| Formula | Symmetry | System | Theory | Theoretical band gap [eV] |
|---|---|---|---|---|
| Cd3WN4 | I-42m | - | B3PW91 | 2.4 |
| PbCdNa2 | F-43m, cubic | - | HSE06 | 0.0 |
| α-selenium(IV) oxide | - | -3.6% uniaxial strain along [100] | HSE06+D3(BJ) | 4.9 |
| Ga4Ni6La | P-6m2, hexagonal | - | r²SCAN | 0.0 |
| PbHgSSe | P3m1 | - | HSEsol | 1.4 |
| AlIn3Sb3As | Pmm2, orthorhombic | - | HSE06 | 0.5 |
| SnNi3Y2Ge4 | P-4m2, tetragonal | - | PBEsol | 0.0 |
| Mg2NbRh4In | P4/mmm | - | rVV10 | 0.0 |
| MgGeTeO6 | P312, trigonal | - | G0W0 with spin-orbit coupling | 3.0 |
| IrPa3Cs2O12 | C2/m, monoclinic | - | HSE06 | 1.2 |
| BiMg2CaP | P3m1, trigonal | - | HSE06 | 1.2 |
| PuScO3 | Pnma, orthorhombic | - | HSE06 | 3.0 |